First-principles data

Mg2Ir5SiB2 in P4/mbm
functional: HSE06+SOC
undoped Seebeck coefficient (a, 300 K): 1 μV/K
undoped Seebeck coefficient (a, 600 K): 3 μV/K
undoped Seebeck coefficient (c, 300 K): 6 μV/K
undoped Seebeck coefficient (c, 600 K): 11 μV/K
undoped Seebeck coefficient (c, 900 K): 15 μV/K

SrNiAgSi2 in F222
functional: MACE-MPA-0 (machine-learned potential)
highest zone-centre vibration of the computed cell: 337.8 cm⁻¹